First-principles data

Crystal; Space group; System; experiment; Functional; Remark; Result
LaAgSb₂; P4/nmm; under an applied pressure of 8 GPa; -; rev-vdW-DF2; -; density of states within about 0.2 eV of the Fermi energy 0.305 states/eV per atom
211 MAX phase Nb₂AlC; -; -3% isotropic strain within the (101̄0) plane; -; LDA; -; density of states within about 0.2 eV of the Fermi energy 0.395 states/eV per atom
CaRh₂P₂; I4/mmm; -; -; PBE; -; density of states within about 0.2 eV of the Fermi energy 0.608 states/eV per atom
Cu; -; under an applied pressure of 16 GPa; Cu (Fm-3m) at ambient pressure: plasma energy 8.9 eV; PBEsol; -; "density of states within about 0.2 eV of the Fermi energy 0.284 states/eV per atom; average band velocity magnitude at E_F 11.12 10⁵ m/s; orientationally averaged unscreened plasma frequency 9.425 eV; directionally averaged resistivity–mean free path product 6.187 10⁻¹⁶ Ω m²"
LaSe; Fm3̄m; in the LaSb lattice; -; PBE; -; "density of states within about 0.2 eV of the Fermi energy 0.852 states/eV per atom; average band velocity magnitude at E_F 4.979 10⁵ m/s"
TiIrAl; I4mm; -; -; r²SCAN; -; "density of states within about 0.2 eV of the Fermi energy 0.741 states/eV per atom; average band velocity magnitude at E_F 2.596 10⁵ m/s; isotropic shear modulus μ (Hill approximation) 85.10 GPa; polycrystalline Young's modulus (Hill) 220.4 GPa; elastic constant C11 326.8 GPa; elastic constant C12 97.36 GPa"
Pt₂Al₃; P3̄m1; under an applied pressure of 20 GPa; -; LDA; -; density of states within about 0.2 eV of the Fermi energy 0.164 states/eV per atom
Ta2RhCu; I4/mmm; -; -; PBE; -; "density of states within about 0.2 eV of the Fermi energy 0.809 states/eV per atom; average band velocity magnitude at E_F 4.548 10⁵ m/s"
Ga₂PSb; P3m1; -; -; r2SCAN+D4; -; density of states within about 0.2 eV of the Fermi energy 0.023 states/eV per atom
TaVP₂; Imm2; (010) facet, 6.6 Å thick film; -; PBE; -; density of states within about 0.2 eV of the Fermi energy 0.625 states/eV per atom
CoRhAl₃; P3m1; -; -; PBE; -; density of states within about 0.2 eV of the Fermi energy 0.713 states/eV per atom
MoIrCo₂; P4/mmm; in the TaIrCo₂ lattice; -; r²SCAN; -; "density of states within about 0.2 eV of the Fermi energy 0.726 states/eV per atom; average band velocity magnitude at E_F 3.175 10⁵ m/s; spin polarisation of the electronic states near the Fermi level 25.34 %; largest local spin magnetic moment μ_spin 0.958 μ_B"
BaSrNb₂O₆; Fm3̄m; -; -; LDA; -; "density of states within about 0.2 eV of the Fermi energy 0.239 states/eV per atom; isotropic shear modulus μ (Hill approximation) 96.33 GPa; polycrystalline Young's modulus (Hill) 249.5 GPa; VRH Poisson's ratio 0.295; longitudinal sound velocity v_l (polycrystalline) 7.138 km s⁻¹; transverse sound velocity v_t of the polycrystalline aggregate 3.848 km s⁻¹"
Hf₂RuC; P6₃/mmc; in the Ti₂RuC lattice; -; PBE; -; density of states within about 0.2 eV of the Fermi energy 0.491 states/eV per atom
Cr3Si-type Mo₃Os; -; -; -; WC; -; density of states within about 0.2 eV of the Fermi energy 1.032 states/eV per atom
ZrHf2NbN4; Cmmm; -; -; PBE; -; density of states within about 0.2 eV of the Fermi energy 0.382 states/eV per atom
Si₅C; Imm2; (100) facet, 7.1 Å thick film; -; PBEsol; doubtful; density of states within about 0.2 eV of the Fermi energy 0.146 states/eV per atom
A15 V₃Si; -; under an applied pressure of 6 GPa; -; PBEsol; -; density of states within about 0.2 eV of the Fermi energy 1.458 states/eV per atom
AgCuSn2; P-3m1; -; -; PBEsol; -; "density of states within about 0.2 eV of the Fermi energy 0.340 states/eV per atom; average band velocity magnitude at E_F 10.65 10⁵ m/s; isotropic shear modulus μ (Hill approximation) 30.34 GPa; polycrystalline Young's modulus (Hill) 81.17 GPa; elastic constant C11 116.9 GPa; elastic constant C12 74.20 GPa"
C15 ZrZn2; Fd-3m; -; -; r²SCAN; -; density of states within about 0.2 eV of the Fermi energy 1.208 states/eV per atom
beta-brass (CuZn); Pm-3m; +2% biaxial strain in the (111) plane, other dimensions held; -; LDA; -; "density of states within about 0.2 eV of the Fermi energy 0.248 states/eV per atom; average band velocity magnitude at E_F 12.94 10⁵ m/s"
Ti2CSn MAX phase; P63/mmc; +2% uniaxial strain along [0001]; -; PW91; -; density of states within about 0.2 eV of the Fermi energy 0.484 states/eV per atom
InAuPtSn; P3m1; -; -; PBEsol; -; "density of states within about 0.2 eV of the Fermi energy 0.423 states/eV per atom; average band velocity magnitude at E_F 8.848 10⁵ m/s; orientationally averaged unscreened plasma frequency 7.041 eV; Drude plasma frequency for light polarized in the basal plane 7.872 eV; free-carrier plasma energy in the c direction 4.977 eV; directionally averaged resistivity–mean free path product 10.08 10⁻¹⁶ Ω m²"
B2 ScRu; Pm3̄m; -; -; r²SCAN; -; "density of states within about 0.2 eV of the Fermi energy 0.803 states/eV per atom; average band velocity magnitude at E_F 5.841 10⁵ m/s"